formula & symmetry & system & theory & remark & result & experiment \\
\hline
Sc4MgAg5 & P4/mmm & - & r2SCAN & - & real relative permittivity (n² − k²) at 633 nm -2.6; imaginary permittivity ε″ at 633 nm 8.4 & - \\
KC3O4N3 & C2/m & electrons & r²SCAN + SOC & The undoped crystal's own electrons and holes change the coefficient by 10 μV/K or more up to 10¹⁸ per cm³ at 900 K, and the second set's often at heavier doping and lower temperature too. Those values hang on the gap, and on giving electrons and holes the same relaxation time. r2SCAN usually makes a gap too narrow. HSE06 gives these bands a gap of 1.61 eV & maximum power factor divided by relaxation time at room temperature 7.7 ×10¹⁰ W/(m K² s); maximum power factor divided by relaxation time at 600 K 15 ×10¹⁰ W/(m K² s); maximum power factor divided by relaxation time at 900 K 17 ×10¹⁰ W/(m K² s) & - \\
Sr2AgAuAs2 & P-6m2 & - & r²SCAN+rVV10 & - & real relative permittivity (n² − k²) at 633 nm 15; imaginary permittivity ε″ at 633 nm 5.1 & - \\
Rh2Al5 & P63/mmc & at 300 K & r2SCAN & - & median MFP of heat-carrying phonons 44 nm; median heat-carrier speed 3.5 km/s; median relaxation time τ of the heat carriers 9.4 ps & - \\
In$_{2}$PbO$_{5}$ & #63 & - & r²SCAN shifted to the HSE06 gap & - & calculated offset of the absorption onset above the band gap 0.75 eV; energy at which direct absorption first reaches 10 per micrometre 2.99 eV; direct absorption coefficient at 589 nm 0.25 per μm; η$_{max}$ of an ideal 0.5 μm thick solar cell (direct transitions only) 12.4 % & - \\
C$_{14}$H$_{19}$NO$_{2}$ & #4 & - & HSE06 & - & calculated bandgap energy 4.34 eV & - \\
Al$_{4}$Fe$_{3}$ & #139 & - & r2SCAN & - & C$_{11}$ 224 GPa; C$_{12}$ 99.8 GPa; C$_{13}$ 107 GPa; C$_{33}$ 192 GPa; C$_{44}$ 144 GPa; C$_{66}$ 117 GPa & - \\
hexagonal PrBr$_{3}$ (10$\bar{1}$1) on a tetragonal BiOBr (001) substrate & - & - & r²SCAN+rVV10 & - & W$_{sep}$ 0.184 J/m²; smallest cross-interface atomic separation 3.54 Å; interface dipole barrier 0.134 eV & - \\
AlCuSeS & #9 & (010)-oriented surface, outermost layer Cu, subsurface AlSeS & r2SCAN & - & offset of the empty surface band minimum below the bulk CBM 0.26 eV; directionally averaged tensile surface stress 0.4 N/m & - \\
YGdRb$_{2}$S$_{4}$ & #164 & - & r²SCAN+rVV10 & - & effective mass of conduction electrons within the a–b plane 0.64 m_e; electron effective mass along c 0.72 m_e & - \\
ZnScGe$_{2}$ & #139 & - & r2SCAN & - & modulus of elasticity in shear 47.1 GPa; Young's modulus 120 GPa; Poisson's coefficient ν 0.27; mass density 6.16 g cm⁻³; modulus of hydrostatic compression 85.9 GPa; universal anisotropy index A^U 0.37 & - \\
CdZn$_{3}$Mg$_{4}$Te$_{8}$ & #5 & - & HSE06 & - & a 8.997 Å; lattice parameter b 12.68 Å; c lattice constant 8.997 Å; mass density 4.617 g cm⁻³; mean distance to the closest neighbouring atom 2.708 Å; angle β between the conventional lattice vectors a and c 90.00 ° & - \\
AlGaMg$_{2}$ & #11 & - & r2SCAN & - & abs(C$_{Q}$) for Al 7.44 MHz; highest NQR transition frequency for Al 2.23 MHz & - \\
hexagonal La$_{2}$O$_{3}$ & #164 & (10$\bar{1}$1)-oriented surface, t$_{film}$ = 11.8 Å & r2SCAN & - & surface electron affinity 0.82 eV & La2O3 (P-3m1): surface electron affinity 1.9 eV \\
ZnPd$_{3}$Ba$_{2}$Ge$_{4}$ & #115 & - & r2SCAN & - & worst-axis ρ$_{0λ}$ 31.5 ×10⁻¹⁶ Ω m² & - \\
Ni$_{2}$KSe$_{2}$ & #139 & in the unit cell of KNi$_{2}$S$_{2}$ & vdW-DF-cx & - & density of states within about 0.2 eV of the Fermi energy 1.051 states/eV per atom & - \\
VNbC & #11 & - & PET-OMat-S (machine-learned potential) & - & mean atomic volume 12.7 Å³/atom & - \\
C$_{12}$H$_{8}$Br$_{2}$N$_{2}$O$_{2}$ & #14 & - & r²SCAN+rVV10 shifted to the HSE06 gap & - & RI at 589 nm (along b) 1.75; refractive index n for 589 nm light polarised normal to (001) 2.03; index of refraction for a-polarized light (589 nm) 2.20 & - \\
TcFr$_{2}$F$_{6}$ & #164 & - & r²SCAN shifted to the HSE06 gap & - & n(E ⊥ c) at 589 nm 1.61; n (E ∥ c, λ = 589 nm) 1.59 & - \\
Be (0001)/bixbyite-structured Sc$_{2}$O$_{3}$ (110) & - & - & r²SCAN+rVV10 with HSE06 band edges & - & electron barrier height 2.24 eV & - \\
HfCs$_{2}$Cl$_{4}$Br$_{2}$ & #12 & biaxially strained by +1% in the (100) plane & optB88-vdW & - & mean atomic volume 32.5 Å³/atom & - \\
hexagonal GaN (10$\bar{1}$0) on a tetragonal Ca$_{4}$Sb$_{2}$O (001) substrate & - & - & r²SCAN+rVV10 & - & W$_{sep}$ 0.987 J/m²; smallest cross-interface atomic separation 2.32 Å; interface dipole barrier 0.528 eV & - \\
Si$_{3}$Sn & #12 & - & PBEsol & - & lowest q = 0 optical phonon frequency ν$_{opt}$ (minus sign if imaginary) 44.26 cm⁻¹ & - \\
tetragonal SnO$_{2}$ (110) deposited on orthorhombic Ag$_{2}$GeS$_{3}$ (100) & - & - & r²SCAN+rVV10 with HSE06 band edges & - & band offset VBM(SnO$_{2}$) − VBM(Ag$_{2}$GeS$_{3}$) -2.49 eV; band offset CBM(SnO$_{2}$) − CBM(Ag$_{2}$GeS$_{3}$) -1.26 eV & - \\
tetragonal BiAl2As & I-42d & - & r²SCAN+rVV10 & - & square root of the per-axis mean-square displacement (MSD) of Al at 298 K 0.104 Å; square root of the per-axis mean-square displacement (MSD) of Bi at 298 K 0.100 Å; square root of the per-axis mean-square displacement (MSD) of As at 298 K 0.094 Å & - \\
chalcopyrite CdSiP$_{2}$ & - & - & r2SCAN & - & energy above the hull (EAH) 0.0 meV atom⁻¹; cohesive energy per atom 3.42 eV/atom; mass density 3.96 g cm⁻³ & density 4 g/cm³ (chalcopyrite) \\
PtNi$_{4}$Mn & #216 & - & r2SCAN & - & electric field gradient V$_{zz}$ at Mn 0.00 ×10²¹ V/m²; electric field gradient V$_{zz}$ at Ni 2.13 ×10²¹ V/m²; (V$_{xx}$ − V$_{yy}$)/V$_{zz}$ at the Ni site 0.00; abs(C$_{Q}$) for Ni 8.34 MHz; highest NQR transition frequency for Ni 4.17 MHz; electric field gradient V$_{zz}$ at Pt 0.00 ×10²¹ V/m² & - \\
LaPtAuCd2 & I4mm & - & r2SCAN & - & electric field gradient V$_{zz}$ at La 11.2 ×10²¹ V/m²; (V$_{xx}$ − V$_{yy}$)/V$_{zz}$ at the La site 0.00; abs(C$_{Q}$) for La 55.7 MHz; highest NQR transition frequency for La 11.9 MHz; electric field gradient V$_{zz}$ at Cd -4.49 ×10²¹ V/m²; (V$_{xx}$ − V$_{yy}$)/V$_{zz}$ at the Cd site 0.61 & - \\
Sr3NF3 & Pm-3m & - & r2SCAN & - & energy offset between the first and second valence bands 0.00 eV & - \\
BaPrMn2O5 & P4/mmm & - & HSE06 & 4f levels left out & calculated bandgap energy 0.00 eV & - \\
Rb4CuZn3F12 & I4/mmm & - & r2SCAN & - & mean atomic volume 13.9 Å³/atom & - \\
CaAuGa & Imm2 & - & r2SCAN & - & spectral extent of optical hyperbolicity 0.00 eV; average interband contribution to Im(ε) in the 800–2500 nm range 25 & - \\